First-principles data

At the MS0 level, SrAu<sub>2</sub>S<sub>2</sub> [P-3m1] shows a volume of the unit cell of 117.8 Å³, a number of atoms in the cell of 5 and a volume per atom of 23.56 Å³.

According to hybrid DFT (HSE06), BaSrPtZn [R3m] has a volume of the unit cell (hexagonal axes, Z = 3) of 430.2 Å³.

According to DFT-LDA, tetragonal YMn2PbSi [I4mm, #107] (remark: not the ground state) has a volume of the conventional unit cell of 173.2 Å³ and a number of atoms in the cell of 10.

At the DFT (r2SCAN) level, La6TiRu2N9 [Immm] shows a cell volume (36 atoms) of 558.4 Å³.